## Rb2Nb3Cl9 (space group C2/m), at 600 K
r2SCAN+rVV10 results
median free path (heat carriers): 4.5 nm
median speed (heat carriers): 1.4 km/s
median lifetime (heat carriers): 2.9 ps

## La7ScAl8O24 (space group Pm-3m)
r²SCAN results
mean Bader basin volume (La): 16.5 Å³
mean Bader basin volume (Sc): 10.2 Å³
mean Bader basin volume (Al): 3.0 Å³
mean Bader basin volume (O): 11.6 Å³

## CsMnTe2 (space group P-1), magnesium-for-manganese substitution, 1 in 8
GGA-PBEsol results
remark: doubtful: the moment doesn't fit the electron count, so bands are partly filled on this k-mesh
net spin moment of the cell: 3.169 μB
largest spin moment on one atom: 3.491 μB

## Cs3GdV2O8 (space group P-3m1)
r²SCAN results
field gradient Vzz (Gd): 2.68 ×10²¹ V/m²
field gradient's asymmetry (Gd): 0.00
quadrupole coupling size (Gd): 82.5 MHz
highest NQR line (Gd): 41.2 MHz
field gradient Vzz (V): -0.58 ×10²¹ V/m²
field gradient's asymmetry (V): 0.00

## Er5Ni2Te2 (space group Cmcm)
r²SCAN results
states at the Fermi level per eV per atom of its element (Er 5d): 1.01
states at the Fermi level per eV per atom of its element (Ni 3d): 0.37
states at the Fermi level per eV per atom of its element (Te 5s): 0.011
states at the Fermi level per eV per atom of its element (Te 5p): 0.11

## BaGaIO6 (space group P312)
r²SCAN results
distance to the next valence band: 0.00 eV

## HfIn3N4 (space group Pm-3m)
PET-OMAD-S (machine-learned potential) results
formation energy: -0.28 eV per atom

## Ta5VMn4 (space group P4/mmm)
r²SCAN results
states at the Fermi level per eV per atom of its element (Ta 5d): 0.22
states at the Fermi level per eV per atom of its element (V 3d): 1.06
states at the Fermi level per eV per atom of its element (Mn 3d): 0.30